NaLiBa2F6 (P4/mbm) was studied in r²SCAN, where its ρ equals 4.99 g/cm³, its energy above the lowest-energy combination of other phases equals 39 meV atom⁻¹ and its cohesive energy equals 4.90 eV atom⁻¹.